DFT results

Within r2SCAN+U+rVV10, CrCdCsCl$_6$ (P312, No. 149) is found to have a valence-band separation E$_{v1}$ − E$_{v2}$ within the VBM spin channel of 0.01 eV.
CoSn2O5 (Cmcm) was studied in r2SCAN+U, where its valence-band separation E$_{v1}$ − E$_{v2}$ within the VBM spin channel equals 0.00 eV.
WO$_2$F (C2/c, No. 15) was studied in r2SCAN+U, where its valence-band separation E$_{v1}$ − E$_{v2}$ within the VBM spin channel equals 0.00 eV.
Within r²SCAN, copper(III) fluoride (P6$_3$22, No. 182) is found to have a valence-band separation E$_{v1}$ − E$_{v2}$ within the VBM spin channel of 0.15 eV.
Within r²SCAN, Bi2CmO4Br (P4/mmm) is found to have a valence-band separation E$_{v1}$ − E$_{v2}$ within the VBM spin channel of 0.68 eV.